Simulation summary

formula  symmetry  case  method  surface electron affinity [eV]
Al2Ag2SeS3  C2, #5  (1 1 0) face, terminated by Ag over S and Ag, from the bulk band edges  HSE06  3.47
cesium borohydride  F-43m, #216  (0 0 1) face, 7.2 Å thin film  r2SCAN+D3(BJ)  0.54
MgP4  P21/c  (001) surface, ending in half a plane of Mg over P, from the bulk band edges  r2SCAN  3.96
PdH2S4O14  P2_1/c, #14  (0 0 1) face, terminated by O over O and O, from the bulk band edges  r2SCAN+rVV10  5.62